{"formula": "film of cadmium cyanamide (11-20) on ruthenium diphosphide (010), lattice match 2", "xc": "r2SCAN+rVV10 with HSE06 band edges", "VBO (CdCN2 relative to RuP2) [eV]": -1.13, "CBO (CdCN2 relative to RuP2) [eV]": 1.42}
{"formula": "film of gallium phosphide (110) on aluminum arsenide (110)", "xc": "r2SCAN+rVV10 with dielectric-dependent hybrid r2SCAN band edges", "VBO (GaP relative to AlAs) [eV]": 0.08}
{"formula": "film of praseodymium oxyselenide (01-11) on copper gallium sulfide (101)", "xc": "r2SCAN+rVV10 with HSE06 band edges", "remark": "4f levels left out", "VBO (Pr2O2Se relative to CuGaS2) [eV]": -0.0115, "CBO (Pr2O2Se relative to CuGaS2) [eV]": 0.807}
{"formula": "film of indium phosphide (110) on cadmium germanium arsenide (110)", "xc": "r2SCAN+rVV10 with HSE06 band edges", "VBO (InP relative to CdGeAs2) [eV]": -0.480, "CBO (InP relative to CdGeAs2) [eV]": 0.448}
{"formula": "film of lanthanum disilicate (011) on triclinic HZO(001) [baddeleyite (001)]", "xc": "r2SCAN+rVV10 with HSE06 band edges", "VBO (La2Si2O7 relative to HfZrO4) [eV]": 0.69, "CBO (La2Si2O7 relative to HfZrO4) [eV]": 2.27}
{"formula": "film of monoclinic gallium oxide (100) on LiRhO2(10-14)", "xc": "r2SCAN+rVV10 with HSE06 band edges", "VBO (Ga2O3 relative to LiRhO2) [eV]": -2.37, "CBO (Ga2O3 relative to LiRhO2) [eV]": -1.59}
{"formula": "film of Sb2Te2Se(0001) on monoclinic HZO(001) [ferroelectric hafnia (100)]", "xc": "r2SCAN+rVV10 with HSE06 band edges", "VBO (Sb2Te2Se relative to HfZrO4) [eV]": 3.44, "CBO (Sb2Te2Se relative to HfZrO4) [eV]": -2.07}
{"formula": "film of rhombohedral copper aluminum oxide (01-12) on copper indium oxide (11-20)", "xc": "r2SCAN+rVV10 with HSE06 band edges", "VBO (CuAlO2 relative to CuInO2) [eV]": -0.0120, "CBO (CuAlO2 relative to CuInO2) [eV]": 1.80}